{"formula": "RbFeInF6", "sg": "C2", "xc": "r2SCAN+U shifted to the HSE06 gap", "photon energy at which the direct absorption coefficient reaches 1 μm⁻¹ [eV]": 6.02, "theoretical absorption onset energy minus bandgap [eV]": 3.23, "photon energy at which the direct absorption coefficient reaches 10 μm⁻¹ [eV]": 7.57, "direct optical absorption coefficient α at λ = 589 nm [per μm]": 0.00, "theoretical maximum power conversion efficiency of a 0.5 μm thick solar cell from direct absorption [%]": 0.3}
{"formula": "monoclinic Mg(IO3)2", "sg": "P21", "xc": "r2SCAN shifted to the HSE06 gap", "photon energy at which the direct absorption coefficient reaches 1 μm⁻¹ [eV]": 5.13, "theoretical absorption onset energy minus bandgap [eV]": 0.14, "photon energy at which the direct absorption coefficient reaches 10 μm⁻¹ [eV]": 5.28, "direct optical absorption coefficient α at λ = 589 nm [per μm]": 0.00, "theoretical maximum power conversion efficiency of a 0.5 μm thick solar cell from direct absorption [%]": 0.0}
{"formula": "monoclinic CaSeO3", "sg": "P21/c", "xc": "r2SCAN+rVV10 shifted to the HSE06 gap", "photon energy at which the direct absorption coefficient reaches 1 μm⁻¹ [eV]": 6.00, "theoretical absorption onset energy minus bandgap [eV]": 0.34, "photon energy at which the direct absorption coefficient reaches 10 μm⁻¹ [eV]": 6.30, "direct optical absorption coefficient α at λ = 589 nm [per μm]": 0.00, "theoretical maximum power conversion efficiency of a 0.5 μm thick solar cell from direct absorption [%]": 0.0}
{"formula": "monoclinic Li4GeSiO6", "sg": "C2", "xc": "r2SCAN shifted to the HSE06 gap", "photon energy at which the direct absorption coefficient reaches 1 μm⁻¹ [eV]": 7.47, "theoretical absorption onset energy minus bandgap [eV]": 0.26, "photon energy at which the direct absorption coefficient reaches 10 μm⁻¹ [eV]": 7.73, "direct optical absorption coefficient α at λ = 589 nm [per μm]": 0.00, "theoretical maximum power conversion efficiency of a 0.5 μm thick solar cell from direct absorption [%]": 0.0}
{"formula": "GeSiS4", "sg": "I-4", "xc": "r2SCAN shifted to the HSE06 gap", "photon energy at which the direct absorption coefficient reaches 1 μm⁻¹ [eV]": 3.90, "theoretical absorption onset energy minus bandgap [eV]": 0.32, "photon energy at which the direct absorption coefficient reaches 10 μm⁻¹ [eV]": 4.10, "direct optical absorption coefficient α at λ = 589 nm [per μm]": 0.00, "theoretical maximum power conversion efficiency of a 0.5 μm thick solar cell from direct absorption [%]": 0.1}
{"formula": "rhombohedral Ba4Se3S", "sg": "R-3m", "xc": "r2SCAN+rVV10 shifted to the HSE06 gap", "photon energy at which the direct absorption coefficient reaches 1 μm⁻¹ [eV]": 3.06, "theoretical absorption onset energy minus bandgap [eV]": 0.22, "photon energy at which the direct absorption coefficient reaches 10 μm⁻¹ [eV]": 3.33, "direct optical absorption coefficient α at λ = 589 nm [per μm]": 0.00, "theoretical maximum power conversion efficiency of a 0.5 μm thick solar cell from direct absorption [%]": 3.5}
{"formula": "monoclinic CeAgVO5", "sg": "C2/c", "xc": "r2SCAN shifted to the HSE06 gap", "photon energy at which the direct absorption coefficient reaches 1 μm⁻¹ [eV]": 3.39, "theoretical absorption onset energy minus bandgap [eV]": 0.19, "photon energy at which the direct absorption coefficient reaches 10 μm⁻¹ [eV]": 3.46, "direct optical absorption coefficient α at λ = 589 nm [per μm]": 0.00, "theoretical maximum power conversion efficiency of a 0.5 μm thick solar cell from direct absorption [%]": 1.8}
{"formula": "monoclinic K3Dy2TmSe6", "sg": "C2/m", "xc": "r2SCAN+rVV10 shifted to the HSE06 gap", "remark": "4f levels left out", "photon energy at which the direct absorption coefficient reaches 1 μm⁻¹ [eV]": 3.58, "theoretical absorption onset energy minus bandgap [eV]": 0.85, "photon energy at which the direct absorption coefficient reaches 10 μm⁻¹ [eV]": 3.67, "direct optical absorption coefficient α at λ = 589 nm [per μm]": 0.00, "theoretical maximum power conversion efficiency of a 0.5 μm thick solar cell from direct absorption [%]": 0.7}